Calculated properties

formula  space group  method  remark  result
ZnPb$_4$S$_3$Se$_2$  I4mm, tetragonal  r2SCAN meta-GGA  -  unit cell volume 526.5 Å³; number of atoms in the cell 20; volume per atom 26.32 Å³
copper gallium aluminum oxide (CuGa$_2$Al$_3$O$_8$)  P1, triclinic  MACE-MPA-0 (machine-learned potential)  doubtful  unit-cell volume 144.8 Å³; number of atoms in the cell 14
rubidium iridium fluoride (RbIrF$_6$)  R-3m, rhombohedral  HSEsol  -  unit cell volume (hexagonal axes, Z = 3) 397.1 Å³
titanium niobium telluride (Ti$_2$Nb$_2$Te)  P4/nmm, tetragonal  r2SCAN+rVV10  -  cell volume (10 atoms) 198.1 Å³
intermetallic PtNi  P2$_1$3, cubic  HSE06 hybrid DFT  -  unit cell volume (Z = 4) 113.0 Å³; volume per atom 14.13 Å³
intermetallic IrCoAl$_2$  I4/mmm, tetragonal  revPBE  -  unit cell volume 207.6 Å³; number of formula units Z 4
intermetallic Ta$_2$Ni$_3$Zn  P6$_3$/mmc, hexagonal  r2SCAN meta-GGA  -  cell volume V 157.0 Å³; number of atoms in the cell 12
intermetallic NbVAu  Cmmm, orthorhombic  TM  -  volume of the unit cell (Z = 4) 191.4 Å³
Na$_2$Cs$_2$SeTe  P4mm, tetragonal  DFT (PBEsol)  -  unit-cell volume 214.9 Å³; number of formula units Z 1
AlB2-type NbB$_2$  -  WC  -  unit cell volume 27.54 Å³; number of formula units Z 1
neodymium magnesium germanide (Nd$_2$MgGe$_2$)  P4/mbm, tetragonal  r2SCAN meta-GGA  -  volume of the conventional unit cell 244.8 Å³; number of formula units Z 2
CuAu-ordered InGaSb2  P-4m2  PET-MAD-S 1.6 (machine-learned potential)  -  unit cell volume 127.7 Å³; number of formula units Z 1
InAsO$_3$  R3m, rhombohedral  HSEsol  -  unit-cell volume (hexagonal axes, 15 atoms) 227.1 Å³
La4Ni3PtO10  P-1  DFT (PBEsol)  doubtful  volume of the conventional unit cell (18 atoms) 225.8 Å³
cesium cobalt phosphide (CsCo$_2$P$_2$)  I4/mmm, tetragonal  r2SCAN meta-GGA  -  volume of the unit cell 198.1 Å³; number of atoms in the cell 10
Tl$_2$CsPBr$_6$  R3m, rhombohedral  r2SCAN+rVV10  -  unit-cell volume (hexagonal axes, Z = 3) 1123 Å³